Task: estimate the r²SCAN result for LaAuAl (Imm2).
Answer: unit-cell volume 284.1 Å³, number of formula units Z 4 and volume per atom 23.67 Å³